Formula & Space group & Method & Remark & Result \\
\hline
La2Ni2O5 & P42/m & HSE06 hybrid DFT & - & unit cell volume 235.1 Å³; number of atoms in the cell 18; volume per atom 13.06 Å³ \\
rutile VO$_{2}$ & P4$_{2}$/mnm, no. 136 & SevenNet-l3i5 (machine-learned potential) & doubtful: it relaxed to a cell whose proportions differ from the given one's by over 8% & unit cell volume 61.86 Å³; number of atoms in the cell 6 \\
samarium gold germanide SmAuGe & P6$_{3}$mc, no. 186 & r2SCAN meta-GGA & - & unit cell volume 131.4 Å³; number of formula units Z 2; volume per atom 21.90 Å³ \\
barium iridium oxide Ba$_{7}$Ir$_{6}$O$_{19}$ & C2/m, no. 12 & r2SCAN meta-GGA & - & unit cell volume 928.6 Å³; number of formula units Z 2 \\